[rev-vdW-DF2] CaHBr [P4/nmm]: ρ = 3.47 g/cc, signed distance to the hull of all other phases (positive above) = -40 meV per atom; vs observed: density 3.41 g/cm³ (PbFCl type)